DFT results

We ran DFT-PBEsol on Fe5Pt (Cmmm) and found that its current weighted mean free path at 300 K is 41 nm and its currents spin polarisation towards the majority is 82 %.

We ran DFT-HSE06 on IrLiRb2Br6 (P-3m1) and found that its elastic constant C33 is 22.69 GPa, its elastic constant C44 is 1.31 GPa, its Poisson's ratio (Hill average) is 0.320, its longitudinal speed of sound in a polycrystal is 1.873 km/s, its transverse speed of sound in a polycrystal is 0.965 km/s and its elastic Debye temperature is 101.7 K.